Calculated properties

r2SCAN+U predicts that Ni2CoTeO6 (space group R3) has a unit-cell volume (hexagonal axes, Z = 3) of 317.1 Å³ and a volume per atom of 10.57 Å³.

r²SCAN gives BiNpO4 (space group P4/mmm) a unit-cell volume (6 atoms) of 79.92 Å³ and a volume per atom of 13.32 Å³.

PET-OMat-S (machine-learned potential) predicts that IrPtNiSi3 (space group Pmm2) has a unit-cell volume (Z = 1) of 85.99 Å³.

r²SCAN gives HfTiSi (space group P-62m) a unit-cell volume of 154.0 Å³ and a number of formula units Z of 3.

r2SCAN+U gives Cs2NiF5 (space group P4/mmm) a unit-cell volume of 167.0 Å³ and a number of atoms in the cell of 8.

optPBE-vdW predicts that Nb3CN2 (space group Amm2) has a unit-cell volume (12 atoms) of 142.8 Å³.

r2SCAN+D3(BJ)-ATM gives BaScAgTe2Se (space group Cmcm) a unit-cell volume of 683.5 Å³ and a number of atoms in the cell of 24.

Stillinger-Weber (force field) predicts that ordered Cd0.25Zn0.75Se (space group Amm2) has a unit-cell volume (16 atoms) of 382.4 Å³.

r²SCAN predicts that TaVW6 (space group Cmmm) has a unit-cell volume (Z = 2) of 252.5 Å³ and a volume per atom of 15.78 Å³.

r2SCAN+rVV10 predicts that Ga3AlSb4 (space group I-42m) has a unit-cell volume of 458.2 Å³ and a number of formula units Z of 2.

GFN1-xTB (tight binding) predicts that ordered Sn0.5Ge0.5Si2N4 (space group Pm) has a unit-cell volume of 166.1 Å³, a number of atoms in the cell of 14 and a volume per atom of 11.87 Å³.

PET-MAD-S 1.6 (machine-learned potential) gives wurtzite BeTe (space group P63mc) a unit-cell volume (Z = 2) of 90.95 Å³ and a volume per atom of 22.74 Å³.